Task: estimate the r²SCAN+U result for Ba₂MnO₆Ti [Fm3̄m].
Answer: mean field temperature 21 K, Curie Weiss temperature -100 K, magnon bandwidth 10 meV, fastest magnon speed 7.2 km/s and slowest magnon speed 0.79 km/s

Task: estimate the GGA-PBEsol result for GePt₃Si₂TiZr₂ [Imm2] (shear strain of +2.25% between the [010] and [001] directions) (remark: without LO-TO splitting).
Answer: highest zone-center phonon frequency 339 cm-1

Task: estimate the r²SCAN+rVV10 result for amorphous Ta74Zr21Si5 oxide (remark: a learned potential made the glass).
Answer: Cahill-Pohl minimum thermal conductivity at 300 K 0.77 W/(m K), Cahill-Pohl minimum thermal conductivity at high temperature 0.83 W/(m K), longitudinal speed of sound 4.09 km/s and transverse speed of sound 2.24 km/s

Task: estimate the WC result for the (112̄0) face of SeSn₃Te₂ [P3̄m1] (film 4.4 angstroms in thickness).
Answer: surface ionization energy 4.61 eV

Q: What does r²SCAN give for AgPt₉Sn₂ [P4/mmm]?
A: The formation energy is -0.24 eV/atom.

Task: estimate the HSE06 result for C₁₂H₂₂N₂O₃S [Pc].
Answer: calculated least direct gap 4.64 eV and calculated band gap with spin-orbit coupling 4.62 eV

Q: What does r²SCAN give for IO₈RbSe₂ [C2/m]?
A: The field gradient Vzz (I) is -212 ×10²¹ V/m², the field gradient's asymmetry (I) is 0.06, the quadrupole coupling size (I) is 3527 MHz and the highest NQR line (I) is 1057 MHz.

Q: What does r²SCAN give for a self-trapped electron in ScInF4 [C2/c]?
A: The trapping energy is 1.08 eV, the level below conduction band is 2.58 eV, the distortion energy is 1.50 eV and the hopping barrier is 0.41 eV.

Q: What does r²SCAN+rVV10 shifted to the HSE06 gap give for AgAt₃K₄ [Cmmm]?
A: The refractive index at long wavelengths is 1.97, the electronic permittivity is 3.90, the refractive index at 589 nm is 2.24, the birefringence at long wavelengths is 0.035, the birefringence at 589 nm is 0.253 and the onset of direct absorption at 1 per μm is 2.24 eV.

Q: What does HSE06 give for the (001) face of OTeTh [P4/nmm] (top layer Te, then Th, from the bulk band edges)?
A: The surface electron affinity is 4.60 eV.

Task: estimate the HSE06 result for a N vacancy in BaN₈OSi₆ [Imm2] (4c site (0.23, 0, 0.44)).
Answer: transition level above valence band (+1/0) 3.71 eV, transition level below conduction band (+1/0) 1.91 eV, transition level above valence band (0/-1) 3.72 eV, transition level below conduction band (0/-1) 1.90 eV, transition level above valence band (-1/-2) 4.90 eV and transition level below conduction band (-1/-2) 0.72 eV

Task: estimate the r²SCAN+rVV10 result for ordered Hf₀.₅Ti₀.₅Bi₂ [I422].
Answer: interband ε2 (3 eV) 25 and interband ε2 (5 eV) 9.5